Calculated properties

compound  theory  phonon energy at which the cumulative resistivity at 77 K reaches 50% of its total [meV]
antiperovskite CSc₃Sn  PBEsol+SOC  23